Computed values

| compound | symmetry | system | functional | remark | effective mass of electrons [m_e] |
|---|---|---|---|---|---|
| BaBiSe2F | P4/nmm | +1.5% uniaxial strain along [110], other dimensions held | AM05 | - | 0.15 |
| ZnAl2ZrN4 | Pm, #6 | - | GGA-PBEsol | - | 0.35 |
| ordered Mg0.5Hg0.5S | P21/m, #11 | - | rev-vdW-DF2 | - | 0.20 |
| BaLaGaS4 | P21/m | - | r2SCAN+rVV10 | - | 0.69 |
| RbSnP | P63mc, #186 | - | r2SCAN+rVV10 | - | 0.19 |
| K3Ce2AcSe6 | C2/m, #12 | - | r2SCAN+rVV10 | - | 25.00 |
| BaPdCm2O5 | P4/mbm, #127 | - | r2SCAN meta-GGA | - | 6.30 |
| MgHgTe2 | P3m1 | - | GGA-PBEsol | doubtful: the gap is so narrow that the bands may be inverted | 0.03 |
| ordered K0.5Na0.5LiSO4 | P212121, #19 | - | r2SCAN meta-GGA | - | 0.60 |
| In3Ga2P4Sb | Cm | - | GGA-PBEsol | - | 0.05 |
| EuI2 | Pbca, #61 | - | r2SCAN+rVV10 | - | 1.40 |
| CuGaI4 | I-4 | - | r2SCAN+rVV10 | - | 0.88 |
| YInS3 | Cmc21 | - | r2SCAN+D3(BJ) | - | 0.45 |
| HgBeZn2S2Se2 | P2, #3 | - | r2SCAN meta-GGA | - | 0.16 |
| CuC2O2N2H10Cl2 | P-1, #2 | - | r2SCAN+rVV10 | - | 25.00 |
| CaGaF5 | P212121, #19 | - | r2SCAN meta-GGA | - | 0.63 |
| C10H10N2O4 | P21/c | - | r2SCAN+rVV10 | - | 2.80 |
| KNa2CrH6 | P21/c, #14 | - | r2SCAN meta-GGA | - | 0.75 |
| FrFeTe2 | Immm, #71 | - | r2SCAN+rVV10 | - | 2.10 |
| C20H16Cl2O4 | P-1, #2 | - | r2SCAN+rVV10 | - | 6.00 |
| K2TeI2Cl4 | I4/m | - | r2SCAN+rVV10 | - | 0.76 |
| BiMnO4 | P2/c, #13 | - | r2SCAN+U | - | 1.50 |
| ordered Al0.8Ga0.2Sb | I-4, #82 | - | r2SCAN meta-GGA | doubtful | 0.29 |
| Ba3MoO6 | C2/m | +6.75% shear strain between [100] and [010] | r2SCAN meta-GGA | doubtful | 0.90 |